Calculated properties

At the r²SCAN level, monoclinic CoNi₃Zn (space group No. 11) shows an energy above the convex hull of 74 meV atom⁻¹, a cohesive energy of the solid of 4.07 eV atom⁻¹, a DOS at EF of 0.91 per eV per atom, a bare Sommerfeld coefficient of 10.70 mJ/(mol K²) and a theoretical density of 9.07 g/cc.
According to r²SCAN, orthorhombic Ba₂BN₂F (space group No. 62) has a heat capacity at constant volume (50 K) of 37.2 J/(mol K), a heat capacity at constant volume (100 K) of 75.6 J/(mol K), a heat capacity at constant volume (200 K) of 106.8 J/(mol K), a heat capacity at constant volume (298 K) of 119.4 J/(mol K), a heat capacity at constant volume (600 K) of 136.2 J/(mol K) and a heat capacity at constant volume (1000 K) of 143.4 J/(mol K).
At the r²SCAN level, orthorhombic Ir₃ZnB₂ (space group No. 51) shows an energy above the convex hull of 17 meV atom⁻¹, a cohesive energy of the solid of 6.16 eV atom⁻¹, a DOS at EF of 0.29 per eV per atom, a bare Sommerfeld coefficient of 4.02 mJ/(mol K²), a theoretical density of 15.55 g/cc and a ΔEf with SOC of -0.269 eV atom⁻¹.
At the r2SCAN+rVV10 level, rhombohedral CuScTe₂ (space group No. 160) shows a vibrational contribution to the entropy at 50 K of 22.4 J/(mol K), a vibrational contribution to the entropy at 100 K of 62.0 J/(mol K), a vibrational contribution to the entropy at 200 K of 120.0 J/(mol K), a vibrational contribution to the entropy at 298 K of 157.2 J/(mol K), a vibrational contribution to the entropy at 600 K of 225.6 J/(mol K) and a vibrational contribution to the entropy at 1000 K of 276.4 J/(mol K).
At the PBEsol+DMFT level, trigonal V₃Se₄Te₂ (space group No. 156) shows a linear specific heat coefficient γ of 53.550 mJ/(mol K²).
According to r²SCAN, orthorhombic YbOs₂Al₁₀ (space group No. 63) has an energy above the convex hull of 0.0 meV atom⁻¹, a cohesive energy of the solid of 4.65 eV atom⁻¹, a DOS at EF of 0.44 per eV per atom, a bare Sommerfeld coefficient of 13.4 mJ/(mol K²), a theoretical density of 6.52 g/cc and a ΔEf with SOC of -0.475 eV atom⁻¹.
At the r²SCAN level, trigonal Ag₃In₄ (space group No. 147) shows an energy above the convex hull of 63 meV atom⁻¹, a cohesive energy of the solid of 2.60 eV atom⁻¹, a DOS at EF of 0.30 per eV per atom, a bare Sommerfeld coefficient of 4.97 mJ/(mol K²) and a theoretical density of 8.46 g/cc.
According to r2SCAN, harmonic, at constant volume, tetragonal ThAl₁₂ (space group No. 139) has a Cv (r2SCAN, harmonic, T = 298 K) of 292 J/(mol K).
At the PBEsol+DMFT level, tetragonal Pd₂PtAu (space group No. 123) shows a linear specific heat coefficient γ of 15.536 mJ/(mol K²).
According to PBEsol+DMFT, cubic NbRuCoGa (space group No. 216) has a linear specific heat coefficient γ of 21.452 mJ/(mol K²).
At the r2SCAN+rVV10 level, rhombohedral ordered Zr₀.₂₅Ti₀.₇₅Te₂ (space group No. 166) shows an energy above the convex hull of 24 meV atom⁻¹, a cohesive energy of the solid of 4.26 eV atom⁻¹, a DOS at EF of 0.37 per eV per atom, a bare Sommerfeld coefficient of 2.58 mJ/(mol K²), a theoretical density of 5.95 g/cc and a ΔEf with SOC of -0.859 eV atom⁻¹.
At the r²SCAN level, Sc2Ni3Rh (space group R-3m) shows an energy above the convex hull of 52 meV atom⁻¹, a cohesive energy of the solid of 5.15 eV atom⁻¹, a DOS at EF of 0.92 per eV per atom, a bare Sommerfeld coefficient of 12.96 mJ/(mol K²) and a theoretical density of 7.24 g/cc.